DFT results

Sr<sub>6</sub>N<sub>3</sub>I<sub>2</sub>Cl (space group P-3m1) / r²SCAN+rVV10 / electron effective mass m* 0.56 m0
Sr<sub>3</sub>VRuO<sub>7</sub> (space group I4/mmm), random solid solution / r²SCAN+U / formation energy per atom -2.65 eV per atom
MgCdSnSe2S (space group Cm) / r²SCAN / hole eff. mass (directional harmonic avg.) 0.481 m0 / formation energy referenced to the P3m1 phases of MgCdSnS<sub>3</sub> and MgCdSnSe<sub>3</sub> 5.464 meV atom⁻¹
Rh<sub>2</sub>ZnSe<sub>4</sub> (space group Fd-3m), antisite Rh on the Zn sublattice, in the growth that favours it most / r²SCAN with HSE06 band edges / charge-state -3 formation energy (E<sub>F</sub> at the VB maximum) 4.62 eV
TaBa<sub>5</sub>N<sub>4</sub>F<sub>2</sub> (space group Amm2) / r²SCAN / number of interstitial electrons per formula unit 0.26
hexagonal Ti(10-10)/tetragonal Sr<sub>4</sub>P<sub>2</sub>O(001), coincidence cell 2 / r²SCAN+rVV10 / minimum interfacial distance 2.54 Å / interfacial dipole energy 2.15 eV
SiBiP (space group Pc) / r²SCAN+rVV10 / Re ε<sub>r</sub> at 633 nm wavelength 9.8 / imaginary relative permittivity (2nk) at 633 nm 4.1
BaCaNiZn (space group R3m) / r²SCAN+rVV10 / ratio of absorption cross-section to particle volume for a small sphere suspended in water at wavelengths of 400 to 700 nm 31 μm²/μm³ / ratio of absorption cross-section to particle volume for a small sphere suspended in water at wavelengths of 700 to 1350 nm 6.9 μm²/μm³
RbTlBeBr4 (space group P21/m) / r²SCAN+rVV10 shifted to the HSE06 gap / refractive index n at 589 nm for polarisation normal to (100) 1.90 / b-axis refractive index at 589 nm 1.92 / RI at 589 nm (along c) 1.93
TiCrAgSe<sub>4</sub> (space group Ima2) / r²SCAN / electric field gradient (EFG) V<sub>zz</sub> at silver nuclei -1.90 ×10²¹ V/m² / EFG asymmetry parameter η at the Ag site 0.11 / electric field gradient (EFG) V<sub>zz</sub> at chromium nuclei -0.89 ×10²¹ V/m² / EFG asymmetry parameter η at the Cr site 0.31 / absolute value of eQV_zz/h at the chromium nucleus 3.25 MHz / highest ν<sub>NQR</sub>(Cr) 1.65 MHz
SnCo<sub>3</sub>Y<sub>3</sub> (space group Cmcm) / HSE06 (remark: doubtful: the cell isn't fully relaxed) / density of electronic states g(E) within roughly 0.4 eV on either side of the Fermi level 0.468 states/eV per atom / near-E<sub>F</sub> spin polarization -19.72 % / maximum spin magnetic moment on a single atom 2.027 μB
GaGeSb (space group R-3m) / r²SCAN+rVV10 / gallium 4s density of states at the Fermi energy per eV per gallium atom 0.002 / gallium 4p density of states at the Fermi energy per eV per gallium atom 0.025 / germanium 4s density of states at the Fermi energy per eV per germanium atom 0.024 / germanium 4p density of states at the Fermi energy per eV per germanium atom 0.055 / antimony 5s density of states at the Fermi energy per eV per antimony atom 0.004 / antimony 5p density of states at the Fermi energy per eV per antimony atom 0.068
AlGaTeS (space group P3m1), -1.6% biaxial strain in the (0001) plane / r²SCAN+rVV10 / cell volume per atom 25.5 Å³/atom
Cr<sub>3</sub>FeLi<sub>4</sub>O<sub>8</sub> (space group C2/m) / r²SCAN+U / mean atoms-in-molecules (AIM) basin volume for Li 2.9 Å³ / mean atoms-in-molecules (AIM) basin volume for Fe 7.4 Å³ / mean atoms-in-molecules (AIM) basin volume for Cr 7.5 Å³ / mean atoms-in-molecules (AIM) basin volume for O 12.5 Å³
Hg<sub>2</sub>Ag<sub>2</sub>GeO<sub>5</sub> (space group P1) / r²SCAN+rVV10 / cell volume per atom 15.1 Å³/atom
BiY<sub>5</sub>P<sub>6</sub> (space group C2/m) / r²SCAN / bulk modulus divided by modulus of rigidity 1.45 / longitudinal wave velocity 5.85 km s⁻¹ / transverse elastic wave velocity v<sub>t</sub> 3.51 km s⁻¹ / average elastic wave velocity v<sub>m</sub> 3.88 km s⁻¹ / T<sub>Debye</sub> 404 K / κ<sub>min</sub> 0.88 W/mK